Simulation summary

At the derived from r²SCAN and from the RPA on formation and cohesion (on r²SCAN's orbitals) level, MoCoB (Pnma) shows a formation energy difference (RPA − DFT) of -0.021 eV atom⁻¹.